Simulation summary

Task: estimate the r²SCAN result for CoAg₂Ni₆Cu₆ intermetallic (Fmm2) (remark: another spin order may be lower).
Answer: net moment per formula unit 5.59 μB

Task: estimate the HSE06 result for rock salt strontium oxide.
Answer: net moment per formula unit 0.00 μB